Calculated properties

We ran DFT (LDA) on Ta4NiSi in P4/nbm and found that its calculated band gap Eg is 0.00 eV.

We ran r²SCAN+D4 on SbPO2F4 in P21 and found that its calculated band gap Eg is 5.58 eV.

We ran hybrid DFT (HSE06) on Sr2Sn in Pnma and found that its calculated band gap Eg is 0.58 eV.

We ran HSE06@PBE on wurtzite boron monophosphide in P63mc and found that its calculated band gap Eg is 1.67 eV. Measurements on BP (zinc blende, F-43m) find a band gap of 2.0 eV.

When 2H-SnS2 in P-3m1 (+1% biaxial strain in the (0001) plane) is calculated with PBEsol+D3(BJ), the calculated band gap Eg is 0.92 eV. As measured, SnS2 (P-3m1) has a band gap of 2.28 eV (single crystal, p-type, halogen-free vapor transport, 5% excess sulfur).

We ran HSE06@PBE on zinc-blende aluminium arsenide in F-43m (uniaxially strained by +1.6% along [001]) and found that its calculated band gap Eg is 2.03 eV. As measured, unstrained AlAs (F-43m) has a band gap of 2.16 eV (approximate).

When c-boron nitride is calculated with DFT-PBEsol, the calculated band gap Eg is 4.29 eV. Experiment gives it a band gap of 6.4 eV (zincblende, 300 K, indirect).

When K2ZnI2F2 in I4/mmm is calculated with hybrid DFT (HSE06), the calculated band gap Eg is 3.77 eV.

We ran DD-r²SCANH with spin-orbit coupling on PbLa2Se4 in I-42d and found that its calculated band gap Eg is 2.35 eV. In experiments on PbLa2Se4 (I-43d), the band gap is 1.26 eV (p-type).

When barium boride in Pm-3m is calculated with DFT-PBE, the calculated band gap Eg is 0.00 eV.

When BeZnS2 in P-4m2 (uniaxial [100] strain of -3.6%, laterally clamped) is calculated with DFT (LDA), the calculated band gap Eg is 2.47 eV.

We ran hybrid DFT (HSE06) on MgBeSi2N4 in Pmn21 and found that its calculated band gap Eg is 5.90 eV.

We ran hybrid DFT (HSE06) on LiCuCl2 in C2/m and found that its calculated band gap Eg is 4.62 eV.

When the AuAg (10-10) surface in R-3m (4.2 Å thick layer) is calculated with DFT-PBEsol, the calculated band gap Eg is 0.00 eV.

When SrHF in F-43m is calculated with hybrid DFT (HSE06), the calculated band gap Eg is 5.86 eV.

We ran DD-r²SCANH with spin-orbit coupling on Cs2Ag2ZrTe4 in C222 and found that its calculated band gap Eg is 2.41 eV.